compound & space group & method & result \\
\hline
MgRh6GeAs3 & P-6m2 & r2SCAN & d_NN(Rh–As) 2.40 Å; d_NN(Rh–Ge) 2.53 Å; d_NN(Mg–As) 2.97 Å \\
orthorhombic SrLa5Zn6 & Cmmm & r2SCAN & d_NN(La–Zn) 3.20 Å; d_NN(Sr–Zn) 3.32 Å \\
tetragonal La2BiSb4 & P-4m2 & r2SCAN+rVV10 & d_NN(Bi–Sb) 3.12 Å; shortest Sb–Sb bond length 3.12 Å; d_NN(La–Sb) 3.30 Å \\
rhombohedral Ta5Nb2Co6 & R-3m & r2SCAN & shortest Co–Co bond length 2.41 Å; d_NN(Ta–Co) 2.50 Å; shortest Nb–Nb bond length 2.54 Å; d_NN(Ta–Nb) 2.71 Å \\
rhombohedral LaNiCuAl & R3m & r2SCAN & d_NN(Ni–Al) 2.46 Å; d_NN(Cu–Al) 2.51 Å; d_NN(La–Ni) 2.81 Å \\
tetragonal FeRhIrPd & P4mm & r2SCAN & d_NN(Fe–Ir) 2.59 Å; d_NN(Fe–Pd) 2.66 Å; d_NN(Rh–Ir) 2.69 Å \\
monoclinic Ba8RhPd2 & C2/m & r2SCAN+rVV10 & d_NN(Ba–Rh) 2.95 Å; shortest Pd–Pd bond length 2.95 Å; d_NN(Ba–Pd) 3.08 Å \\
rhombohedral Ni3AuP8 & R-3 & r2SCAN & shortest P–P bond length 2.19 Å; d_NN(Ni–P) 2.27 Å; d_NN(Au–P) 2.45 Å \\
hexagonal Nd2Co12P7 & P-6 & r2SCAN & d_NN(Co–P) 2.11 Å; d_NN(Nd–P) 2.87 Å \\
rhombohedral Sc4Rh2PdSn & R-3m & r2SCAN & d_NN(Sc–Pd) 2.74 Å; d_NN(Sc–Rh) 2.79 Å; d_NN(Sc–Sn) 2.93 Å \\
tetragonal Li4SrN2 & I41/amd & r2SCAN & d_NN(Li–N) 1.90 Å; d_NN(Sr–N) 2.64 Å \\
In & I4/mmm & r2SCAN & shortest In–In bond length 3.29 Å \\